Calculated properties

At the hybrid DFT (HSE06) level, gallium niobate (GaNbO4) [No. 216] (remark: doubtful) shows a hole effective mass (harmonic mean over directions) of 3.642 m₀.
At the DFT (r2SCAN) level, ZnZr8 [No. 139] shows a reflectivity (450 nm) of 54 %, a reflectivity (550 nm) of 53 %, a reflectivity (633 nm) of 62 % and a reflectivity (650 nm) of 62 %.
According to r2SCAN+rVV10, rock-salt thallium chloride has a stiffness coefficient c11 of 56.3 GPa, a stiffness coefficient c12 of 9.1 GPa and a stiffness coefficient c44 of 1.8 GPa.
According to r2SCAN + spin-orbit coupling, p-type carriers in C3H8CaNO7P [No. 4] (remark: The holes are so heavy that they may hop rather than move in bands, which the calculation assumes) has a Seebeck coefficient S at T = 900 K and doping concentration 1e+18 cm⁻³ of 811 μV/K, a Seebeck coefficient S at T = 900 K and doping concentration 1e+19 cm⁻³ of 612 μV/K, a Seebeck coefficient S at T = 900 K and doping concentration 1e+20 cm⁻³ of 414 μV/K and a Seebeck coefficient S at T = 900 K and doping concentration 1e+21 cm⁻³ of 212 μV/K.